Calculated properties

δ-MoN (space group P6₃mc) was studied in OFR2, where its unit-cell volume (16 atoms) equals 159.4 Å³. Ta₂Pt (space group I4/mmm) was studied in MS0, where its unit-cell volume (Z = 2) equals 98.56 Å³. Within BEEF-vdW, LiZrCu₄ (space group F4̄3m) is found to have a unit-cell volume (Z = 4) of 348.1 Å³. Within SCAN, GeTe3 (space group P4/mmm) is found to have a unit-cell volume of 116.9 Å³ and a number of atoms in the cell of 4. Within DFT (PBE), YGa₃ (space group Pm3̄m) is found to have a unit-cell volume (4 atoms) of 78.52 Å³. Y₃AlO₆ (space group Cmc2₁) was studied in DFT (r2SCAN), where its unit-cell volume equals 522.0 Å³ and its number of atoms in the cell equals 40. WGe2SiO8 (space group Cmm2) was studied in DFT-LDA, where its unit-cell volume (24 atoms) equals 231.2 Å³. Within optB88-vdW, VPt (space group P4/mmm) is found to have a unit-cell volume (2 atoms) of 28.72 Å³. Within DFT (r2SCAN), Na₂Hf₂Ti₂O₉ (space group P3̄c1) is found to have a unit-cell volume (Z = 2) of 371.4 Å³. Zn₂WMoN₄ (space group P6̄m2) was studied in DFT (PBEsol), where its unit-cell volume equals 77.57 Å³, its number of atoms in the cell equals 8 and its volume per atom equals 9.696 Å³. YCoRuP₂ (space group F222) was studied in DFT (PBEsol), where its unit-cell volume (20 atoms) equals 284.6 Å³ and its volume per atom equals 14.23 Å³. Within DFT-LDA, Sn4SSe3 (space group Imma) is found to have a unit-cell volume (32 atoms) of 799.3 Å³.